DFT results

Ra2Au [Pnnm] was studied in DFT-r2SCAN, where its daylight through a 10 nm film equals 44 %, its width of hyperbolic range equals 0.00 eV and its mean interband ε2 from 800 to 2500 nm equals 24. Within DFT-r2SCAN, orthorhombic Y₅As₄Se [No. 71] is found to have a daylight through a 10 nm film of 46 %, a width of hyperbolic range of 0.00 eV and a mean interband ε2 from 800 to 2500 nm of 1.1. MgHf2Zr3N6 [C2/m] was studied in DFT-r2SCAN, where its daylight through a 10 nm film equals 67 %, its width of hyperbolic range equals 0.00 eV and its mean interband ε2 from 800 to 2500 nm equals 23. hexagonal BaAuIn intermetallic [No. 187] was studied in DFT-r2SCAN, where its daylight through a 10 nm film equals 47 %, its width of hyperbolic range equals 0.00 eV and its mean interband ε2 from 800 to 2500 nm equals 27.